Calculated properties

r2SCAN meta-GGA gives Co2 Ge1 Mn1 (Fm-3m) an interband contribution to ε2 at 0.5 eV of 23, an interband contribution to ε2 at 0.75 eV of 11, an interband contribution to ε2 at 1 eV of 9.6, an interband contribution to ε2 at 1.25 eV of 8.2 and an interband contribution to ε2 at 1.5 eV of 7.7. r2SCAN with HSE06 band edges predicts that the point defect N_O in Ga1 N1 O2 Zn2 (Cmc21) (Δμ from equilibrium with the host's decomposition products) has a formation energy (charge +1, Fermi level at VBM) of 2.16 eV, a formation energy (charge 0, Fermi level at VBM) of 2.06 eV and a formation energy (charge -1, Fermi level at VBM) of 3.40 eV.